Simulation summary

Task: estimate the Ziman's formula (on r²SCAN's electron-phonon coupling, with PBEsol's spin-orbit correction) result for BaTa7O9 in #123.
Answer: temperature coefficient of the phonon-limited resistivity at 300 K 0.397 % per K